Simulation summary

According to PBEsol, the (101̄1) surface plane of zirconium(IV) nitride in R3̄m has an E_surf of 1.32 J/m².
At the r2SCAN level, the (301) surface plane of filled skutterudite Ru₄SrSb₁₂ shows an E_surf of 0.96 J/m².
At the r2SCAN level, the (111) surface plane of AlGaMo in Cmcm shows an E_surf of 2.16 J/m².
According to HSE06, the (010) surface plane of Ga₂AgSc₂ in C2/m (6.3 Å film) (remark: doubtful: it includes the strain energy of another functional's geometry) has an E_surf of 1.50 J/m².
According to r2SCAN, the (121) surface plane of lutetium borate in Imma (remark: perhaps lowered by a distortion) has an E_surf of 0.12 J/m².
According to r2SCAN, the (110) surface of HfNiCuIn in F-43m (ending in HfNiCuIn over HfNiCuIn) has an E_surf of 1.73 J/m².
According to r²SCAN+U, the (110) surface plane of CrB₂F₈ in C2/c (outermost layer F, subsurface 3 F) has an E_surf of 0.21 J/m².
According to r2SCAN, the (31-6) surface of AcRhSi3 in C2/m has an E_surf of 1.14 J/m².
At the PET-OMat-S (machine-learned potential) level, the (100) surface plane of Ag₄Au₃Mg₂ in C2/m (8.7 Å film) shows an E_surf of 0.96 J/m².
According to r2SCAN, the (110) surface of Ca2BiVO6 in Cmc21 has an E_surf of 0.66 J/m².
According to r2SCAN, the (130) surface plane of ZnCa₄O₅ in I4 has an E_surf of 0.73 J/m².
At the r2SCAN level, the (101̄0) surface plane of omega-tungsten diboride (outermost layer a half-occupied layer of B, subsurface W₂B₃) shows an E_surf of 2.85 J/m².
According to r2SCAN, the (100) surface plane of B1 scandium nitride has an E_surf of 1.36 J/m².
According to r2SCAN, the (001) surface plane of NaAgSn₂F₁₀·2H₂O in P1 has an E_surf of 0.11 J/m².
According to r²SCAN+rVV10, the (100) surface plane of Ba₂SbBr in Fd3̄m has an E_surf of 0.38 J/m².
According to r²SCAN+rVV10, the (001) surface plane of AlInMgS₄ in P4₁22 (remark: may be polar) has an E_surf of 0.87 J/m².
At the r2SCAN level, the (112̄3) surface plane of PtNiO₃ in R3c (remark: may be polar) shows an E_surf of 1.69 J/m².
According to r2SCAN, the (112̄0) surface plane of Ni₄MgSc₃ in R3̄m (no spin) has an E_surf of 1.45 J/m².
At the r2SCAN level, the (100) surface plane of CsCl-type PdCa (outermost layer a half-occupied layer of Pd, subsurface Ca) shows an E_surf of 1.16 J/m².
According to LDA, the (112̄0) surface plane of Ba₂H₃I in P3̄m1 (11.1 Å film) (remark: doubtful: it includes the strain energy of another functional's geometry) has an E_surf of 0.52 J/m².
According to r²SCAN+rVV10, the (120) surface plane of HfIn₂ZnN₄ in Pmn2₁ has an E_surf of 1.72 J/m².
At the HSE06 level, the (101̄0) surface plane of AlCu₃Ti₂ in P6₃/mmc (8.5 Å film) (remark: doubtful: it includes the strain energy of another functional's geometry) shows an E_surf of 1.83 J/m².
According to r²SCAN+rVV10, the (0001) surface plane of CuFeO₃ in R3̄ (13.6 Å film) (remark: not the ground state; doubtful: it includes the strain energy of another functional's geometry) has an E_surf of 0.83 J/m².
At the PBEsol level, the (0001) surface plane of Hf₃CN in R3m shows an E_surf of 2.18 J/m².